Calculated properties

RuRhZnSi (F-43m); r²SCAN; permittivity at 633 nm (ε1): 4.0; permittivity at 633 nm (ε2): 12